Simulation summary

formula & functional & remark & vibrational thermal conductivity at 300 K [W/(m K)] \\
\hline
amorphous Fe$_{68}$Sc$_{7}$B$_{25}$ (at.%) & r2SCAN & a learned potential made the glass; this method failed its lab check & 0.87 \\
amorphous Co$_{90}$P$_{10}$ & r2SCAN & a learned potential made the glass; some cells are partly ordered; this method failed its lab check & 0.98 \\